{"compound": "BaAl₂Si₂", "space_group": "Pnma, orthorhombic", "system": "mobile holes (h⁺)", "method": "HSE06 with spin–orbit coupling", "Seebeck coefficient at 300 K (doping 1e+18 per cm³) [μV/K]": 8, "Seebeck coefficient at 300 K (doping 1e+19 per cm³) [μV/K]": 11, "Seebeck coefficient at 300 K (doping 1e+20 per cm³) [μV/K]": 27, "Seebeck coefficient at 300 K (doping 1e+21 per cm³) [μV/K]": 24}
{"compound": "Rb₂VI₄Cl₂", "space_group": "C2/m, monoclinic", "method": "r²SCAN+U+rVV10", "net magnetic moment [μB/atom]": 0.0}
{"compound": "CaSiO₃ (monocalcium silicate)", "space_group": "Cmcm, orthorhombic", "method": "WC", "hole mass (harmonic mean over directions) [m_e]": 1.103}
{"compound": "PtGaAgZn", "space_group": "P4mm, tetragonal", "method": "rSCAN", "volume [Å³/atom]": 16}